Computed values

Calculations on AlCu4Pr in P-6m2 with DFT-r2SCAN yield a unit cell volume (6 atoms) of 95.94 Å³.